When La9Ga4 (I4/m) is calculated with r2SCAN, the bulk modulus B0 is 40 GPa. When V3WSe8 (Cm) is calculated with r2SCAN+rVV10, the bulk modulus B0 is 45 GPa. When antimony(V) fluoride (SbF5) (C2/c) is calculated with r2SCAN+rVV10, the bulk modulus B0 is 21 GPa. When La27CrIr17 (P1) is calculated with r2SCAN, the bulk modulus B0 is 62 GPa.